Simulation summary

ordered Nb$_{0.5}$Ta$_{0.5}$GeSb (P4mm); r2SCAN; cell volume 114.5 Å³; number of atoms in the cell 6
SrZn$_{2}$MoN$_{4}$ (P4/nmm); r2SCAN; cell volume 221.0 Å³; number of atoms in the cell 16
ordered Mg$_{0.0625}$Zn$_{0.9375}$GeP$_{2}$ (I$\bar{4}$); r2SCAN; cell volume (128 atoms) 2565 Å³
KCdSn (P6$_{3}$/mmc); r2SCAN+rVV10; cell volume 200.8 Å³; number of formula units Z 2
ZnSe (P42/mnm); HSE06; cell volume 195.0 Å³; number of formula units Z 4; volume per atom 24.37 Å³
ReCoAu2Al3 (Cmcm); r2SCAN; cell volume (Z = 4) 401.0 Å³; volume per atom 14.32 Å³
CdGa$_{2}$SiO$_{6}$ (P$\bar{6}$m2); rev-vdW-DF2; cell volume 118.3 Å³; number of atoms in the cell 10
MgRhCu$_{2}$ (P4/mmm); TM; cell volume 52.37 Å³; number of atoms in the cell 4